Computed values

With DFT-r2SCAN, we obtain for tetragonal Ag2CuRu [I-4m2] an intraband plasma frequency ωp (E ∥ c) of 5.452 eV, a ⟨ρλ⟩ (orientational average) of 11.62 10⁻¹⁶ Ω m², an in-plane ρλ product of 11.31 10⁻¹⁶ Ω m² and a ρλ along the c-axis of 12.30 10⁻¹⁶ Ω m². With DFT-r2SCAN, we obtain for tetragonal SrAlPd2Ga [I-4m2] (remark: doubtful) an intraband plasma frequency ωp (E ∥ c) of 3.907 eV and a ρλ along the c-axis of 25.83 10⁻¹⁶ Ω m².